Calculated properties

a learned potential, on a structure that the potential relaxed and DFT didn't gives TlK (Pm-3m) a volume after relaxation with a machine-learning interatomic potential instead of DFT of 36.12 Å3/atom, a formation energy from a machine-learning potential on its own relaxed structure without DFT relaxation of 0.000 eV per atom and a ML-potential decomposition energy (negative if stable, structure relaxed by the potential and not by DFT) of 145 meV per atom. When TlK (Cmce) is measured, the formation enthalpy is -13.5 kcal/mol (298 K).

PBEsol predicts that Ir2Y (Fd-3m) (fixed YAl2 cell) has a mean nearest-neighbor separation of 2.919 Å and an Ir-site bond length averaged over the 6 nearest neighbours of 2.760 Å.

GW (G0W0 from PBE) gives Mg3NF3 (Pm-3m) a calculated smallest direct gap of 6.434 eV.

the learned potential PET-MAD, at its own relaxed structure and not DFT's predicts that AlTh2B2 (Immm) has a volume V after geometry optimisation with a machine-learned force field of 17.47 Å3/atom, a MLIP formation energy (MLIP-relaxed structures) of -0.324 eV per atom and a ΔE_MLIP vs. competing phases (all phases MLIP-relaxed) of 178 meV per atom.

LAK gives Ti4CN3 (Pm-3m) a V/N of 9.9 Å3/atom.

PBE predicts that Ga6P5As (C2) (remark: without LO-TO splitting) has an ω_max(Γ) of 367 cm^-1.

r2SCAN+rVV10 predicts that ordered GaSn0.5Si0.5S3 (P1) (remark: without LO-TO splitting) has an ω_max(Γ) of 576 cm^-1.

PBEsol predicts that NbHf2CN2 (P-3m1) has a density of electronic states g(E) within roughly 0.2 eV on either side of the Fermi level of 0.311 states/eV per atom, a G_VRH of 185.9 GPa, a Hill Young's modulus E_H of 458.8 GPa, a C11 of 523.2 GPa, a C12 of 146.5 GPa and a C13 of 191.0 GPa.